{"compound": "NaCuIn₂Se₄", "space_group": "Ama2, No. 40", "method": "r2SCAN", "total energy with respect to the I4̄2m-ordered phase [meV/atom]": 49.94}